DFT results

We ran r²SCAN+U on BiZnCrO5 (P21/c) and found that its unit cell volume (Z = 4) is 441.3 Å³ and its volume per atom is 13.79 Å³.
When Ta2VC3 (Immm) is calculated with PBEsol, the unit cell volume (Z = 2) is 123.7 Å³.